## La2ZrO5 (Pnma)
DFT (r2SCAN) results
rms displacement at 298 K (O, a): 0.106 Å
rms displacement at 298 K (O, b): 0.088 Å
rms displacement at 298 K (O, c): 0.096 Å

## NiCu7 (Fm-3m)
DFT (PBEsol) results
density of states within about 0.2 eV of the Fermi level: 0.339 states/eV per atom
shear modulus (Hill average): 65.43 GPa
Young's modulus (Hill average): 174.7 GPa
elastic constant C11: 223.1 GPa
elastic constant C12: 153.3 GPa
elastic constant C44: 99.59 GPa

## yttrium borate (Cmcm)
DD-RSH-CAM with spin-orbit coupling results
theoretical band gap: 8.99 eV

## ordered K2.5Rb0.5Au2Br0.5Cl0.5 (Imm2)
DFT (r2SCAN) results
remark: doubtful
mean electronic relative permittivity: 4.689
long-wavelength refractive index (mean over directions): 2.166